Calculated properties

Crystal  Space group  Case  Method  50% quantile of the κL-weighted phonon frequency distribution [cm^-1]  90% quantile of the κL-weighted phonon frequency distribution [cm^-1]
tetragonal Hf₂Ni₂InBi  I-42d, tetragonal  at 600 kelvin  r2SCAN meta-GGA  56  109
RbNbO3  P-1  at 300 K  r2SCAN meta-GGA  84  572
monoclinic iron(III) titanate  C2/c, monoclinic  at 600 kelvin  r²SCAN+U  82  282
orthorhombic Mg₂AlTaN₄  Pmn2₁, orthorhombic  at 300 kelvin  r2SCAN meta-GGA  67  148
cubic BaBiF₇  Pa-3, cubic  at 300 kelvin  r2SCAN meta-GGA  31  129
trigonal MgZnSeS  P3m1, trigonal  at 300 kelvin  r2SCAN meta-GGA  51  133
CdCl2-type NiCl2  R-3m  at 300 K  r²SCAN+U+rVV10  91  167
tetragonal Ag₂MgSnTe₄  I-42m, tetragonal  at 300 kelvin  r²SCAN+rVV10  21  64
monoclinic YCu₂O₄  C2/c, monoclinic  at 300 kelvin  r2SCAN meta-GGA  75  168
tetragonal Cd₃BeTe₄  I-42m, tetragonal  at 300 kelvin  r²SCAN+rVV10  25  62
tetragonal Ba₄Fe₂S₄I₅  I4/m, tetragonal  at 600 kelvin  r²SCAN+rVV10  38  165
scheelite holmium vanadate  -  at 600 kelvin  r2SCAN meta-GGA  65  296
trigonal BaMgO₂  P3₁21, trigonal  at 600 kelvin  r2SCAN meta-GGA  46  309
hexagonal tungsten bronze iron trifluoride  -  at 300 kelvin  r²SCAN+U  79  347
tetragonal Mg₄TeSe₂S  P-4m2, tetragonal  at 300 kelvin  r²SCAN+rVV10  47  110
tetragonal ZnBeSe₂  I-42d, tetragonal  at 600 kelvin  r2SCAN meta-GGA  50  145
orthorhombic CuGaSeS  I2₁2₁2₁, orthorhombic  at 600 kelvin  r2SCAN meta-GGA  35  65
Na2NpPuN4  P2/m  at 600 K  r2SCAN meta-GGA  70  200
monoclinic Sr₇Mn₄O₁₅  P2₁/c, monoclinic  at 600 kelvin  r²SCAN+U  51  484
orthorhombic Ho₃GaS₆  Cmc2₁, orthorhombic  at 300 kelvin  r2SCAN meta-GGA  38  86
CaHfWO6  P-31c  at 300 K  r2SCAN meta-GGA  55  182
cubic Rb₂NiCl₆  Fm-3m, cubic  at 300 kelvin  r²SCAN+U+rVV10  42  70
tetragonal CeMnAsO  P4/nmm, tetragonal  at 600 kelvin  r2SCAN meta-GGA  60  274
SrCoGe2O6  C2/c  at 600 K  r²SCAN+U  58  197